{"formula": "Fe₂NiPt", "sg": "Pmmm", "xc": "GGA-PBEsol", "cell volume V (Z = 1) [Å³]": 48.65}
{"formula": "DyErCl6", "sg": "C2", "xc": "r2SCAN+rVV10", "cell volume V [Å³]": 470.2, "number of formula units Z": 2}
{"formula": "F₆KLiTc", "sg": "P3̄1c", "xc": "r2SCAN meta-GGA", "cell volume V [Å³]": 276.3, "number of formula units Z": 2}
{"formula": "Br₂HgO₂Sr₂", "sg": "C2/m", "xc": "r2SCAN meta-GGA", "cell volume V (Z = 2) [Å³]": 330.1}
{"formula": "LiSc6Ir5", "sg": "Immm", "xc": "r2SCAN meta-GGA", "cell volume V [Å³]": 402.5, "number of atoms in the cell": 24}
{"formula": "alpha-Fe2O3", "sg": "R-3c", "xc": "GGA-PBEsol", "remark": "doubtful: the run may have ended in a false, metastable or unconverged electronic or spin state", "cell volume V (hexagonal axes, 30 atoms) [Å³]": 252.1}
{"formula": "CGe₃Pb₂", "sg": "Cm", "xc": "PET-OMAD-S (machine-learned potential)", "cell volume V (Z = 2) [Å³]": 285.1}
{"formula": "NWZr", "sg": "P4/nmm", "xc": "PET-MAD-S 1.6 (machine-learned potential)", "cell volume V [Å³]": 84.97, "number of atoms in the cell": 6}
{"formula": "AlInP₂", "sg": "P4̄m2", "xc": "GGA-PBE", "cell volume V [Å³]": 93.78, "number of atoms in the cell": 4}
{"formula": "Mg₃SSe₅Zn₃", "sg": "Cm", "xc": "PET-OMAD-S (machine-learned potential)", "cell volume V (Z = 2) [Å³]": 566.4, "volume per atom [Å³]": 23.60}
{"formula": "chalcopyrite CuAlSe2", "sg": "I-42d", "xc": "GGA-PBEsol", "cell volume V (Z = 4) [Å³]": 341.4, "volume per atom [Å³]": 21.33}
{"formula": "Cd₂SSe", "sg": "P6̄m2", "xc": "PBEsol+D3(BJ)", "cell volume V [Å³]": 83.04, "number of atoms in the cell": 4, "volume per atom [Å³]": 20.76}
{"formula": "CoFe₂MnPd₂", "sg": "P2/m", "xc": "GGA-PBE", "cell volume V [Å³]": 80.83, "number of formula units Z": 1}
{"formula": "Li₂Nb₄O₁₁", "sg": "Cc", "xc": "HSE06 hybrid DFT", "cell volume V [Å³]": 823.5, "number of atoms in the cell": 68}
{"formula": "WRe2S5Te", "sg": "Cm", "xc": "r2SCAN+D3(BJ)", "cell volume V [Å³]": 349.0, "number of atoms in the cell": 18}
{"formula": "CdS₂Zn", "sg": "R3m", "xc": "HSE06 hybrid DFT", "cell volume V (hexagonal axes, 24 atoms) [Å³]": 543.4}